First-principles data

Q: What does r²SCAN give for Cu₂PdGeS₄ in I-42m?
A: The nearest neighbours (Ge–S) is 2.24 Å, the nearest neighbours (Cu–S) is 2.29 Å and the nearest neighbours (Pd–S) is 2.38 Å.